Calculated properties

Within PBE with saddles, a layer of TaC (thickness 6 nm) with Cl atoms along the Σ = 5 (210) CSL boundaries is found to have a Cu solution energy of 0.483 eV.

Within HSE06 hybrid DFT, Mg5Sb2Br4 in C2 is found to have a theoretical smallest valence-to-conduction band separation at the same k-point of 2.11 eV.

Sb2Te3 in P-3m1 was studied in r2SCAN+rVV10, where its formation energy from the elements equals -0.13 eV/atom. Measurements on Sb2Te3 (rhombohedral, R-3m) find a formation enthalpy of -56.5 kJ/mol (298 K).

Within r2SCAN meta-GGA, Mn2Co3NiSi2 in P-4m2 is found to have a net spin moment of 1.38 Bohr magnetons per atom.

Within r2SCAN meta-GGA, Zr3Cd in I4/mmm (no spin) is found to have a volumetric mass density of 7.25 g/cm^3 and a DOS at EF of 0.605 per eV per atom.

Within r2SCAN meta-GGA, B2 IrAl (remark: without LO-TO splitting) is found to have a highest-frequency Γ mode without LO–TO splitting of 294 cm⁻¹.

Within HSEsol, WI2Cl4 in P-1 is found to have a formation energy from the elements of -0.60 eV/atom.

TiWHfC in P-6m2 was studied in PET-OMAD-S (machine-learned potential), where its formation energy from the elements equals -0.32 eV/atom.